First-principles data

fluorite-type silicon dioxide (Fm-3m)
functional: DFT-PBEsol
E − E(P41212): 1121 meV per atom